Computed values

Compound & Space group & Functional & Calculated band gap in one spin channel [eV] \\
\hline
Co2MnS4 & P4122 & hybrid DFT (HSE06) & 1.72 \\
manganese palladium iridium oxide MnPdIrO$_{6}$ & P-31c, no. 163 & hybrid DFT (HSE06) & 3.04 \\
CrTe2F & R-3m & hybrid DFT (HSE06) & 0.38 \\
Ba$_{2}$Zn$_{2}$Ga$_{2}$Cr$_{7}$Sn$_{2}$O$_{22}$ & P-3m1, no. 164 & hybrid DFT (HSE06) & 4.16 \\